Simulation summary

Ca3Pd3Ag (Cmcm); r2SCAN; CIE L* 77; CIELAB a* (+ red, − green) -1; CIE 1976 b* coordinate 9; chroma in the CIE L*a*b* colour space 9
Zn₇AgCa₂ (P4̄m2); r2SCAN; CIE L* 92; CIELAB a* (+ red, − green) -1; CIE 1976 b* coordinate 8; chroma in the CIE L*a*b* colour space 8
Ag₂La (P6/mmm); r2SCAN; CIE L* 82; CIELAB a* (+ red, − green) -3; CIE 1976 b* coordinate 9; chroma in the CIE L*a*b* colour space 10
AuCu₆Pt (P4/mmm); r2SCAN; CIE L* 84; CIELAB a* (+ red, − green) 2; CIE 1976 b* coordinate 6; chroma in the CIE L*a*b* colour space 6
AgCu₄Ca (F4̄3m); r2SCAN; CIE L* 81; CIELAB a* (+ red, − green) 3; CIE 1976 b* coordinate 0.00; chroma in the CIE L*a*b* colour space 3
V₂Hf₂GeSi (P4mm); r2SCAN; CIE L* 79; CIELAB a* (+ red, − green) 0.00; CIE 1976 b* coordinate 2; chroma in the CIE L*a*b* colour space 2
YMgGa2 (P4/mmm); r2SCAN; CIE L* 86; CIELAB a* (+ red, − green) -1; CIE 1976 b* coordinate 1; chroma in the CIE L*a*b* colour space 2
Ga₄Ir₃Ru (Pmmm); r2SCAN; CIE L* 73; CIELAB a* (+ red, − green) 2; CIE 1976 b* coordinate 1; chroma in the CIE L*a*b* colour space 2
AlFeCrV (F4̄3m); r2SCAN; CIE L* 79; CIELAB a* (+ red, − green) -1; CIE 1976 b* coordinate 1; chroma in the CIE L*a*b* colour space 2
PdAcSb (P6₃/mmc); r2SCAN+rVV10; CIE L* 73; CIELAB a* (+ red, − green) 1; CIE 1976 b* coordinate 11; chroma in the CIE L*a*b* colour space 11
La4CSeS2 (P2/m); r2SCAN+rVV10; CIE L* 48; CIELAB a* (+ red, − green) 8; CIE 1976 b* coordinate -3; chroma in the CIE L*a*b* colour space 8
NiY₂Si (Amm2); r2SCAN; CIE L* 78; CIELAB a* (+ red, − green) -3; CIE 1976 b* coordinate 10; chroma in the CIE L*a*b* colour space 11